DFT results

At the r²SCAN+U+rVV10 level, MnCr2O8 [P-3] shows a mh (∥ ab) of 5.9 m0 and a c-axis hole effective mass of 3.2 m0.
According to r2SCAN meta-GGA, YHfCu2Sn2 [P-3m1] has a 4d-projected electron count per Y site in the occupied bands of 2.2, a mean energy of the filled yttrium 4d states measured from the Fermi level of -2.23 eV, a 5d-projected electron count per Hf site in the occupied bands of 3.2, a mean energy of the filled hafnium 5d states measured from the Fermi level of -2.58 eV, a 3d-projected electron count per Cu site in the occupied bands of 9.7 and a mean energy of the filled copper 3d states measured from the Fermi level of -3.58 eV.
At the MEAM (force field) level, Fe7Pt [Cmmm] ((010) in-plane biaxial strain of +2%) (remark: doubtful: it relaxed to a cell whose proportions differ from the given one's by over 8%) shows a strain energy Es of 8.618 meV/atom and a mean in-plane normal stress in the tension-positive convention of 5.360 GPa.
At the r2SCAN meta-GGA level, RbCrP2O5S2 [C2] shows a μ0M of 0.17 T.
At the r2SCAN meta-GGA level, Hf5Ta3N12 [R-3] shows a mass density of 10.82 g/cm3, a cohesive energy of the solid of 7.24 eV/atom and a Fermi-level density of states of 0.31 per eV per atom.
At the HSE06+D3(BJ) level, SbNTe [P21/c] (+3% biaxial strain in the (001) plane) shows a computed bandgap of 1.2 eV.
At the PET-OMat-S (machine-learned potential) level, Cs2LiSb [Cmcm] shows a ΔHf of -0.5 eV/atom.
At the HSE06 hybrid DFT level, SrLaCdIn [F-43m] shows a computed bandgap of 0.0 eV.
According to PBE0, a neutral H interstitial in NbVI6 [P-31m] (24-atom cell) has a net magnetic moment of the simulation cell (spin only) of 7 Bohr magnetons and a largest local spin magnetic moment μ_spin of 2.556 Bohr magnetons.
According to r2SCAN meta-GGA, BeZnTe2 [Pmn2_1] (-1.2% [001] uniaxial strain) has a total (electronic + ionic) dielectric constant of 9.
According to HSE06 + spin-orbit coupling, p-type carriers in Ba3SrNb2O9 [P-3m1] has a Seebeck coefficient (1e+18 cm⁻³ doping, 900 K) of 863 uV/K, a Seebeck coefficient (1e+19 cm⁻³ doping, 900 K) of 665 uV/K, a Seebeck coefficient (1e+20 cm⁻³ doping, 900 K) of 466 uV/K and a Seebeck coefficient (1e+21 cm⁻³ doping, 900 K) of 268 uV/K.
At the r²SCAN+rVV10 level, BaRhPdBi2 [P21/m] shows an electric field gradient Vzz at Ba of 2.12 ×10²¹ V/m², an EFG asymmetry (Ba) of 0.43, a modulus of the barium nuclear quadrupole coupling e²Qq/h of 12.1 MHz, a frequency of the uppermost Ba NQR line of 6.23 MHz, an electric field gradient Vzz at Rh of 1.30 ×10²¹ V/m² and an EFG asymmetry (Rh) of 0.90.